Computed values

BaYb2NiO5 [#71] by HSE06 (remark: 4f moments left out; other calculations of this phase find no net moment) -> net magnetic moment 2.00 μB/formula unit
Li2MgCdAl2P4 [#82] by r2SCAN -> net magnetic moment 0.00 μB/formula unit
BiScTe3 [P21/m] by r2SCAN -> net magnetic moment 0.00 μB/formula unit
ScIn5S4 [#194] by r²SCAN+rVV10 -> net magnetic moment 0.00 μB/formula unit
Ra2YPuO6 [#225] by r2SCAN -> net magnetic moment 0.00 μB/formula unit
Lu2Cu2Se3S [#11] by r²SCAN+D4 -> net magnetic moment 0.00 μB/formula unit
W2N [P63/mmc] by r2SCAN -> net magnetic moment 0.00 μB/formula unit
Fe2B [I4/mcm] by r2SCAN -> net magnetic moment 4.43 μB/formula unit